Calculated properties

| Compound | Space group | Case | Method | Remark | Energy of substitution [eV] |
|---|---|---|---|---|---|
| Mg2MnO3 | Immm | Al substituting for Mn, 1 in 6 | HSE06 | doubtful: it includes the strain energy of another functional's geometry | 0.82 |
| ADP (H6PNO4) | No. 122 | point defect Sb_P, 1 in every 4 substituted | HSE06 | doubtful: it includes the strain energy of another functional's geometry | 5.35 |
| MgCd7SSe7 | No. 156 | point defect Ga_Cd (site 6 of 7), 1 in every 21 substituted | r2SCAN | - | 1.14 |
| Cr3Si-type Nb3Rh | - | point defect Sn_Rh, 1 in every 8 substituted | TM | doubtful: it includes the strain energy of another functional's geometry | 0.22 |